First-principles data

Ag2GeHgSe2Te2 (C2, #5), Cu incorporated on the Hg sublattice | the study of a defect in DD-RSH-CAM (with r2SCAN+rVV10's lattice and size correction) | defect's acceptor level by DD-RSH-CAM, above the valence-band top 0.07 eV | defect's deepest level by DD-RSH-CAM, from the nearer band edge 0.07 eV